DFT results

Calculations on La₄SSc₄Se (space group C2/m, monoclinic) (at the lattice parameters of La₄Al₄SeS) with DFT (r2SCAN) yield a lowest optical phonon frequency at Γ (imaginary shown as negative) of -62.62 cm^-1.
Calculations on CuScSi (space group P6₃/mmc, hexagonal) with DFT (LDA) yield a lowest optical phonon frequency at Γ (imaginary shown as negative) of -172.1 cm^-1.
Calculations on zirconium monotelluride (ZrTe) (space group P4/nmm, tetragonal) (under biaxial strain of +2.4% in the (001) plane) with rVV10 (remark: doubtful) yield a lowest optical phonon frequency at Γ (imaginary shown as negative) of 47.61 cm^-1.
Calculations on Ca₃F₂Ge (space group Cmcm, orthorhombic) with DFT (PBEsol) yield a lowest optical phonon frequency at Γ (imaginary shown as negative) of 60.61 cm^-1.
Calculations on As₄CaZn₅ (space group P3̄m1, trigonal) with DFT (PBEsol) yield a lowest optical phonon frequency at Γ (imaginary shown as negative) of 27.85 cm^-1.
With hybrid DFT (HSE06), we obtain for tau-manganese aluminum (remark: doubtful) a lowest optical phonon frequency at Γ (imaginary shown as negative) of 253.8 cm^-1.
Calculations on Cd₃SSe₄Zn₂ (space group R3m, rhombohedral) with Stillinger-Weber (force field) yield a lowest optical phonon frequency at Γ (imaginary shown as negative) of 42.00 cm^-1.
With PET-MAD-S 1.6 (machine-learned potential), we obtain for GaAl2PAs2 (space group I-4m2) a lowest optical phonon frequency at Γ (imaginary shown as negative) of 87.97 cm^-1, a directionally averaged lattice thermal conductivity κL at 300 K of 34.51 W/mK, a 300 K lattice thermal conductivity (LTC) transverse to the c axis of 39.05 W/mK and a mean phonon thermal conductivity κph at 300 K, excluding phonon-isotope scattering of 35.01 W/mK.
With HSE12, we obtain for Pt2Si (space group I4/mmm) (+2.4% biaxial strain in the (100) plane) a lowest optical phonon frequency at Γ (imaginary shown as negative) of 127.0 cm^-1.
Calculations on Cd2Ge (space group Fm-3m) with HISS yield a lowest optical phonon frequency at Γ (imaginary shown as negative) of 102.7 cm^-1.
With MACE-MPA-0 (machine-learned potential), we obtain for Cu₂SbSn (space group R3̄m, rhombohedral) (at the lattice parameters of Au₂SnSb) a lowest optical phonon frequency at Γ (imaginary shown as negative) of 28.29 cm^-1.
With DFT (r2SCAN), we obtain for TbYIn2Al4 (space group P4/mmm) a lowest optical phonon frequency at Γ (imaginary shown as negative) of 86.18 cm^-1.
Calculations on CdLaY₄ (space group P4/mmm, tetragonal) with SevenNet-0 (machine-learned potential) yield a lowest optical phonon frequency at Γ (imaginary shown as negative) of 26.13 cm^-1.
With DFT (PBEsol), we obtain for AgBa₂F₈La (space group I4/mmm, tetragonal) a lowest optical phonon frequency at Γ (imaginary shown as negative) of 14.53 cm^-1, an average high-frequency dielectric constant of 2.597, a polarization-averaged long-wavelength refractive index of 1.611 and a signed birefringence (nε − nω) of -0.002.
Calculations on YCuMnGe2 (space group I-4m2) (+1.5% uniaxial strain along [110]) with DFT (PBEsol) yield a lowest optical phonon frequency at Γ (imaginary shown as negative) of 101.4 cm^-1.
Calculations on Mg2Al2S2Se3 (space group P-3m1) (-4.5% uniaxial strain along [1-100]) with PBEsol+D4+SOC yield a lowest optical phonon frequency at Γ (imaginary shown as negative) of 35.22 cm^-1.
Calculations on BaPb₃Se₄ (space group Cmmm, orthorhombic) with DFT (r2SCAN) yield a lowest optical phonon frequency at Γ (imaginary shown as negative) of -44.32 cm^-1.
Calculations on Mo₂Ru₃W (space group P6̄m2, hexagonal) with SevenNet-0 (machine-learned potential) yield a lowest optical phonon frequency at Γ (imaginary shown as negative) of 27.50 cm^-1.
With hybrid DFT (HSE06), we obtain for mercury(II) telluride (HgTe) (space group P3₂21, trigonal) (+3.6% [112̄0]/[0001] shear strain) a lowest optical phonon frequency at Γ (imaginary shown as negative) of 16.32 cm^-1.
Calculations on BaCa₃Ge₄Zn₄ (space group C2/m, monoclinic) with DFT (r2SCAN) yield a lowest optical phonon frequency at Γ (imaginary shown as negative) of 62.85 cm^-1.
With DFT (PBEsol), we obtain for GaAl2N3 (space group P-3m1) a lowest optical phonon frequency at Γ (imaginary shown as negative) of 168.2 cm^-1, a directionally averaged lattice thermal conductivity κL at 300 K of 19.62 W/mK, a κL along the c axis at 300 K of 17.07 W/mK and a mean phonon thermal conductivity κph at 300 K, excluding phonon-isotope scattering of 19.74 W/mK.
Calculations on Cu₃NiPt₂ (space group Pmmm, orthorhombic) with SevenNet-l3i5 (machine-learned potential) yield a lowest optical phonon frequency at Γ (imaginary shown as negative) of 56.36 cm^-1.
Calculations on CdHg₂Se₅Zn₂ (space group R3m, rhombohedral) with DFT (r2SCAN) yield a lowest optical phonon frequency at Γ (imaginary shown as negative) of 17.69 cm^-1.
Calculations on AgCdCuSe₄Si (space group I4̄, tetragonal) ([110] axis strained uniaxially by +3.6%) with DFT (PBEsol) yield a lowest optical phonon frequency at Γ (imaginary shown as negative) of 29.75 cm^-1.